Task: estimate the r2SCAN+DMFT at 600 K with no U on the anions and a fixed double counting, paramagnetic, from the conductivity under 0.5 eV result for Co2 Cs1 S2 (space group I4/mmm, no. 139) (double counting: fixed, bands: r2scan, kelvin: 600, wavelength: 5000).
Answer: ħω_p (DMFT, σ(ω) integrated from 0 to 0.5 eV) 2.64 eV